Simulation summary

Task: estimate the DFT-r2SCAN result for NbV3Cr4 intermetallic (P4/mmm, No. 123).
Answer: saturation magnetisation μ_0M_s 0.31 T and DOS spin polarization at EF -71 %

Task: estimate the DFT-r2SCAN result for the yttrium zinc silicide Y4ZnSi3 (Pmm2, No. 25).
Answer: saturation magnetisation μ_0M_s 0.061 T and DOS spin polarization at EF 17 %